Calculated properties

Calculations on Ti6CuAl3 in P21/m with r2SCAN yield an energy above hull (E_hull) of 53 meV per atom, an E_coh of 4.57 eV atom⁻¹, a density of states at the Fermi energy of 0.56 per eV per atom, a γ_band of 13.2 mJ/(mol K²) and a theoretical density of 4.48 g cm⁻³.
Calculations on YHf2N3 in P-3m1, #164 with r²SCAN, harmonic yield a high-to-low edge ratio of the lowest-lying vibrational band gap at the r2SCAN level (1 if no gap opens) of 1.76, a zero-point energy (ZPE) calculated with r2SCAN of 59.8 meV per atom and a S_vib(298 K, r2SCAN) of 126.6 J/(mol K).
Calculations on MgHgSe2 in Pmn21, #31 with r²SCAN+rVV10 yield a phonon contribution to the entropy (T = 50 K) of 39.2 J/(mol K), a phonon contribution to the entropy (T = 100 K) of 76.8 J/(mol K), a phonon contribution to the entropy (T = 200 K) of 132.0 J/(mol K), a phonon contribution to the entropy (T = 298 K) of 168.8 J/(mol K), a phonon contribution to the entropy (T = 600 K) of 236.4 J/(mol K) and a phonon contribution to the entropy (T = 1000 K) of 286.8 J/(mol K).
With r²SCAN+rVV10, we obtain for Na3Mn2ZrTe6 in C2/m, #12 an energy above hull (E_hull) of 26 meV per atom, an E_coh of 3.49 eV atom⁻¹, a density of states at the Fermi energy of 0.34 per eV per atom, a γ_band of 9.7 mJ/(mol K²), a theoretical density of 5.17 g cm⁻³ and a ΔEf with SOC of -0.874 eV atom⁻¹.
With r2SCAN, we obtain for Ti2Cu3Ga3 in Pmmm, #47 an energy above hull (E_hull) of 63 meV per atom, an E_coh of 3.98 eV atom⁻¹, a density of states at the Fermi energy of 0.60 per eV per atom, a γ_band of 11.36 mJ/(mol K²) and a theoretical density of 7.36 g cm⁻³.
With PBEsol+DMFT, we obtain for SnSiNi6Ge4 in P6/mmm a Sommerfeld coefficient γ of 15.83 mJ/(mol K²).
Calculations on the (100) surface of Rh2In2Sn in P4/mbm (3.5 Å film) with PBEsol+DMFT yield a Sommerfeld coefficient γ of 10.360 mJ/(mol K²).
With r2SCAN, we obtain for Rh4Ir in I4/m, #87 an energy above hull (E_hull) of 0.0 meV per atom, an E_coh of 5.80 eV atom⁻¹, a density of states at the Fermi energy of 1.20 per eV per atom, a γ_band of 14.10 mJ/(mol K²), a theoretical density of 14.53 g cm⁻³ and a ΔEf with SOC of -0.026 eV atom⁻¹.
Calculations on MgPdIn2 in Cmcm with r2SCAN yield an energy above hull (E_hull) of 0.0 meV per atom, an E_coh of 3.09 eV atom⁻¹, a density of states at the Fermi energy of 0.29 per eV per atom, a γ_band of 2.76 mJ/(mol K²) and a theoretical density of 7.37 g cm⁻³.
With PBEsol+DMFT, we obtain for Pb2SnNb3O9 in Cmmm, #65 a Sommerfeld coefficient γ of 17.28 mJ/(mol K²).
Calculations on Mg6GaSn5 in P2/m, #10 with r2SCAN yield an energy above hull (E_hull) of 119 meV per atom, an E_coh of 2.53 eV atom⁻¹, a density of states at the Fermi energy of 0.37 per eV per atom, a γ_band of 10.4 mJ/(mol K²), a theoretical density of 4.94 g cm⁻³ and a ΔEf with SOC of -0.078 eV atom⁻¹.
Calculations on Ca3AgO4 in Pm-3m, #221 with r2SCAN yield an energy above hull (E_hull) of 8 meV per atom, an E_coh of 5.03 eV atom⁻¹, a density of states at the Fermi energy of 0.16 per eV per atom, a γ_band of 3.12 mJ/(mol K²) and a theoretical density of 4.54 g cm⁻³.
With r2SCAN, we obtain for Mg2ZnGa3 in Cm, #8 an energy above hull (E_hull) of 32 meV per atom, an E_coh of 2.36 eV atom⁻¹, a density of states at the Fermi energy of 0.20 per eV per atom, a γ_band of 2.82 mJ/(mol K²) and a theoretical density of 4.92 g cm⁻³.
With PBEsol, we obtain for BaAg2S2 in I4/mmm, #139 an absolute entropy at 298.15 K of 213.80 J/(mol K).
Calculations on Ni2GaO4 in Fd-3m, #227 with r²SCAN+U yield an energy above hull (E_hull) of 14 meV per atom, a density of states at the Fermi energy of 0.39 per eV per atom, a γ_band of 6.37 mJ/(mol K²) and a theoretical density of 6.00 g cm⁻³.
Calculations on La2Zr2O7 in C2/m, #12 with PBEsol yield a frequency of the lowest Γ-point optical mode (negative values denote imaginary frequencies) of 83.18 cm^-1, a linear CTE α_avg (300 K) of 0.077 ppm/°C, a Grüneisen parameter at 300 K of 0.011, a constant-pressure heat capacity at 300 K of 222.2 J/(mol K) and an absolute entropy at 298.15 K of 257.2 J/(mol K). In the lab, La2Zr2O7 (Fd-3m) shows a linear thermal expansion coefficient of 9.1 10⁻⁶/K (293 to 1273 K).
With r²SCAN+rVV10, we obtain for DyNpPo4 in Imm2, #44 (remark: 4f levels left out) a density of states at the Fermi energy of 0.40 per eV per atom, a γ_band of 5.64 mJ/(mol K²), a theoretical density of 10.24 g cm⁻³, a M_tot (excl. 4f) of 3.69 μB per formula unit and a Fermi-level DOS including spin-orbit effects of 0.56 per eV per atom.
With r2SCAN, we obtain for Y6Al2SiS14 in P3, #143 a phonon contribution to the entropy (T = 50 K) of 48 J/(mol K), a phonon contribution to the entropy (T = 100 K) of 179 J/(mol K), a phonon contribution to the entropy (T = 200 K) of 437 J/(mol K), a phonon contribution to the entropy (T = 298 K) of 630 J/(mol K), a phonon contribution to the entropy (T = 600 K) of 1005 J/(mol K) and a phonon contribution to the entropy (T = 1000 K) of 1293 J/(mol K).
Calculations on ScHfAs2 in P4/mmm with r²SCAN, harmonic yield a high-to-low edge ratio of the lowest-lying vibrational band gap at the r2SCAN level (1 if no gap opens) of 1, a zero-point energy (ZPE) calculated with r2SCAN of 31.2 meV per atom and a S_vib(298 K, r2SCAN) of 134.0 J/(mol K).
With r2SCAN, we obtain for LaPd2P2 in P4/nmm an energy above hull (E_hull) of 33 meV per atom, an E_coh of 4.85 eV atom⁻¹, a density of states at the Fermi energy of 0.29 per eV per atom, a γ_band of 3.45 mJ/(mol K²) and a theoretical density of 7.62 g cm⁻³.
With a learned potential, quasi-harmonic to first order, at constant pressure, without any electrons' part, on a structure that the potential relaxed and DFT didn't, we obtain for In2GeTe in I-42d, #122 a molar heat capacity Cp at 300 K using a machine-learning force field of 96.4 J/(mol K).
Calculations on BiSeI in Pnma, #62 with r²SCAN+rVV10 yield an isochoric heat capacity CV at T = 50 K of 43.2 J/(mol K), an isochoric heat capacity CV at T = 100 K of 62.4 J/(mol K), an isochoric heat capacity CV at T = 200 K of 71.1 J/(mol K), an isochoric heat capacity CV at T = 298 K of 73.2 J/(mol K), an isochoric heat capacity CV at T = 600 K of 74.4 J/(mol K) and an isochoric heat capacity CV at T = 1000 K of 74.7 J/(mol K).
Calculations on rock-salt SnAs in Fm-3m, #225 with r2SCAN yield an isochoric heat capacity CV at T = 50 K of 23.8 J/(mol K), an isochoric heat capacity CV at T = 100 K of 40.4 J/(mol K), an isochoric heat capacity CV at T = 200 K of 47.2 J/(mol K), an isochoric heat capacity CV at T = 298 K of 48.6 J/(mol K), an isochoric heat capacity CV at T = 600 K of 49.6 J/(mol K) and an isochoric heat capacity CV at T = 1000 K of 49.8 J/(mol K).
Calculations on Y3ZrSb4 in P2/c, #13 with r²SCAN+rVV10 yield an energy above hull (E_hull) of 36 meV per atom, an E_coh of 5.00 eV atom⁻¹, a density of states at the Fermi energy of 0.30 per eV per atom, a γ_band of 5.68 mJ/(mol K²), a theoretical density of 6.25 g cm⁻³ and a ΔEf with SOC of -1.229 eV atom⁻¹.
Calculations on CsCl-type CaHg with r2SCAN yield an energy above hull (E_hull) of 0.0 meV per atom, an E_coh of 1.88 eV atom⁻¹, a density of states at the Fermi energy of 0.54 per eV per atom, a γ_band of 2.56 mJ/(mol K²), a theoretical density of 7.55 g cm⁻³ and a ΔEf with SOC of -0.666 eV atom⁻¹. In experiments on CaHg (Pm-3m), the formation enthalpy is -114 kJ/mol, or -0.589 eV/atom (298 K, Knudsen effusion mass spectrometry).
Calculations on Y3NiAl3Ge2 in P-62m with r2SCAN yield a phonon contribution to the entropy (T = 50 K) of 18.0 J/(mol K), a phonon contribution to the entropy (T = 100 K) of 79.2 J/(mol K), a phonon contribution to the entropy (T = 200 K) of 194.4 J/(mol K), a phonon contribution to the entropy (T = 298 K) of 275.4 J/(mol K), a phonon contribution to the entropy (T = 600 K) of 426.6 J/(mol K) and a phonon contribution to the entropy (T = 1000 K) of 540.0 J/(mol K).
With r2SCAN, we obtain for CaCe2PdPt2Pb3 in Amm2, #38 an energy above hull (E_hull) of 0.0 meV per atom, an E_coh of 4.65 eV atom⁻¹, a density of states at the Fermi energy of 0.69 per eV per atom, a γ_band of 14.67 mJ/(mol K²), a theoretical density of 11.07 g cm⁻³ and a ΔEf with SOC of -0.855 eV atom⁻¹.
With r2SCAN, we obtain for Zr2NbRu5Si2 in P4/mbm an energy above hull (E_hull) of 0.0 meV per atom, an E_coh of 6.59 eV atom⁻¹, a density of states at the Fermi energy of 0.46 per eV per atom, a γ_band of 10.7 mJ/(mol K²) and a theoretical density of 8.99 g cm⁻³.
Calculations on Sr3Mn2O6 in R-3c, #167 with r²SCAN+U yield an isochoric heat capacity CV at T = 50 K of 33 J/(mol K), an isochoric heat capacity CV at T = 100 K of 100 J/(mol K), an isochoric heat capacity CV at T = 200 K of 187 J/(mol K), an isochoric heat capacity CV at T = 298 K of 226 J/(mol K), an isochoric heat capacity CV at T = 600 K of 261 J/(mol K) and an isochoric heat capacity CV at T = 1000 K of 270 J/(mol K).
With r2SCAN, we obtain for La2Ir3PtAs4 in P-4m2, #115 an energy above hull (E_hull) of 60 meV per atom, an E_coh of 5.56 eV atom⁻¹, a density of states at the Fermi energy of 0.46 per eV per atom, a γ_band of 10.9 mJ/(mol K²), a theoretical density of 11.79 g cm⁻³ and a ΔEf with SOC of -0.901 eV atom⁻¹.
With PBEsol+DMFT, we obtain for Zr3TiN in Pm-3m, #221 a Sommerfeld coefficient γ of 15.245 mJ/(mol K²).
With r2SCAN, we obtain for La4Cu6MnS10 in P-1, #2 an isochoric heat capacity CV at T = 50 K of 166 J/(mol K), an isochoric heat capacity CV at T = 100 K of 330 J/(mol K), an isochoric heat capacity CV at T = 200 K of 454 J/(mol K), an isochoric heat capacity CV at T = 298 K of 489 J/(mol K), an isochoric heat capacity CV at T = 600 K of 514 J/(mol K) and an isochoric heat capacity CV at T = 1000 K of 521 J/(mol K).